Computed values

GaGeS₃ [C2/m] by r²SCAN+rVV10 → electron effective mass 0.43 mₑ